Computed values

Formula & Space group & Functional & Remark & Result \\
\hline
Li4Mn3O7 & P-1 & r²SCAN+U shifted to the HSE06 gap & - & refractive index at long wavelengths 2.12; electronic permittivity 4.50; refractive index at 589 nm 2.21; birefringence at long wavelengths 0.235; birefringence at 589 nm 0.262; Abbe number 17 \\
Ba3Pb2ThO9 & P-3m1 & r²SCAN shifted to the HSE06 gap & - & refractive index at long wavelengths 2.15; electronic permittivity 4.61; refractive index at 589 nm 2.26; birefringence at long wavelengths 0.005; birefringence at 589 nm 0.027; onset of direct absorption at 1 per μm 2.70 eV \\
Nd2Ru2O7 & Fd-3m & r²SCAN shifted to the HSE06 gap & 4f levels left out & refractive index at long wavelengths 2.63; electronic permittivity 6.92; refractive index at 589 nm 3.13; onset of direct absorption at 1 per μm 1.78 eV; theoretical onset above band gap 0.22 eV; onset of direct absorption at 10 per μm 2.01 eV \\
Li2Ta4O11 & R-3c & r²SCAN shifted to the HSE06 gap & - & refractive index at long wavelengths 2.08; electronic permittivity 4.31; refractive index at 589 nm 2.13; birefringence at long wavelengths 0.064; birefringence at 589 nm 0.073; Abbe number 29 \\
KNaCeCl6 & P-31c & r²SCAN+rVV10 shifted to the HSE06 gap & - & refractive index at long wavelengths 1.71; electronic permittivity 2.94; refractive index at 589 nm 1.77; birefringence at long wavelengths 0.013; birefringence at 589 nm 0.015; Abbe number 14 \\
RuP3 & P-1 & r²SCAN shifted to the HSE06 gap & - & refractive index at long wavelengths 3.67; electronic permittivity 13.5; refractive index at 589 nm 4.20; birefringence at long wavelengths 0.159; birefringence at 589 nm 0.323; onset of direct absorption at 1 per μm 2.22 eV \\
K4W2O6S2·3H2O & C2/c & r²SCAN shifted to the HSE06 gap & - & refractive index at long wavelengths 1.73; electronic permittivity 3.01; refractive index at 589 nm 1.77; birefringence at long wavelengths 0.080; birefringence at 589 nm 0.097; Abbe number 27 \\
Ca2InAlSe5 & Cmc21 & r²SCAN+rVV10 shifted to the HSE06 gap & - & refractive index at long wavelengths 2.60; electronic permittivity 6.76; refractive index at 589 nm 2.86; birefringence at long wavelengths 0.040; birefringence at 589 nm 0.082; onset of direct absorption at 1 per μm 2.35 eV \\